DFT (PBE) predicts that Te$_{3}$Ti$_{5}$ (No. 193) has a magnetic moment per formula unit of 0.00 μB.
r2SCAN meta-GGA gives iron monoboride (No. 63) a magnetic moment per formula unit of 1.93 μB.
HSE06 hybrid DFT predicts that α-manganese monosulfide (No. 225) (remark: not the ground state) has a magnetic moment per formula unit of 5.00 μB.
r2SCAN meta-GGA gives B$_{2}$Hf$_{2}$InIr$_{5}$ (No. 127) a magnetic moment per formula unit of 0.00 μB.
HSEsol predicts that AgInSe$_{4}$Zn$_{2}$ (No. 164) has a magnetic moment per formula unit of 0.00 μB.
HSE06 hybrid DFT predicts that CrAg8 (I4/mmm) has a magnetic moment per formula unit of 4.58 μB.
r2SCAN+rVV10 predicts that AgMoPO4F2 (I-4) has a magnetic moment per formula unit of 0.00 μB.
r2SCAN+U gives BaF$_{8}$Na$_{2}$U (No. 1) a magnetic moment per formula unit of 2.00 μB.
r2SCAN meta-GGA predicts that O$_{9}$SrTi$_{2}$V$_{2}$ (No. 1) (remark: another spin order may be lower) has a magnetic moment per formula unit of 2.00 μB.
r2SCAN meta-GGA predicts that V$_{2}$Zn (No. 11) has a magnetic moment per formula unit of 1.24 μB.
rVV10 predicts that Te$_{4}$VZr (No. 10) has a magnetic moment per formula unit of 1.36 μB.
r2SCAN meta-GGA predicts that orthorhombic GaScSr2Se5 (Cmc2_1) has a magnetic moment per formula unit of 0.00 μB.
r2SCAN meta-GGA predicts that D022 Pd$_{3}$V (No. 139) has a magnetic moment per formula unit of 0.00 μB.
r2SCAN meta-GGA predicts that Nb2Rh6B (P4/mmm) has a magnetic moment per formula unit of 0.00 μB.
r2SCAN meta-GGA gives CsInTe$_{2}$ (No. 119) a magnetic moment per formula unit of 0.00 μB.
r2SCAN meta-GGA predicts that NbReS$_{4}$ (No. 187) has a magnetic moment per formula unit of 0.46 μB.
r2SCAN meta-GGA predicts that NaPd$_{2}$Pt$_{6}$Si$_{6}$ (No. 35) has a magnetic moment per formula unit of 0.00 μB.
vdW-DF-cx predicts that MnS$_{4}$V (No. 2) (remark: another spin order may be lower) has a magnetic moment per formula unit of 3.78 μB.
r2SCAN meta-GGA gives Al$_{2}$Ge$_{2}$Sr (No. 139) a magnetic moment per formula unit of 0.00 μB.
r2SCAN meta-GGA gives VRhO3 (R3c) (remark: another spin order may be lower) a magnetic moment per formula unit of 2.0 μB.
r2SCAN meta-GGA predicts that C$_{3}$Cr$_{4}$Cu$_{3}$Sc$_{2}$ (No. 15) has a magnetic moment per formula unit of 0.00 μB.
r2SCAN meta-GGA predicts that dysprosium(III) oxide (No. 167) (remark: 4f moments left out) has a magnetic moment per formula unit of 0.00 μB.
r2SCAN meta-GGA gives Heusler InMnNi$_{2}$ a magnetic moment per formula unit of 4.94 μB.
HSE06 hybrid DFT gives AgCd2InS4 (Pmn21) a magnetic moment per formula unit of 0.00 μB.